formula & space group & system & theory & result \\
\hline
inverse Heusler GaNiFe2 & - & - & PBEsol & elastic constant C12 182.7 GPa; elastic constant C44 138.7 GPa; largest spin moment on one atom 2.623 μB; Poisson's ratio (Hill average) 0.339 \\
Ni-Cd compound Ni3Cd & I4/mmm & fixed Ni3Ga cell & r2SCAN & elastic constant C12 244.7 GPa; elastic constant C13 294.1 GPa; elastic constant C33 345.0 GPa; elastic constant C44 145.7 GPa; largest spin moment on one atom 0.571 μB; Poisson's ratio (Hill average) 0.386 \\